According to r2SCAN, O4 Os1 Rb4 in C2/m has an effective mass of electrons at an angle of 5° to the crystallographic a axis of 8.3 mₑ, an electron effective mass along [010] of 9.3 mₑ and an electron effective mass in a direction tilted 5 degrees from the perpendicular to the ab plane of 39 mₑ. According to HSE06+D3, C10H34N4Li2O22P4 in P-1 (remark: doubtful) has a m_e* of 4.81 mₑ.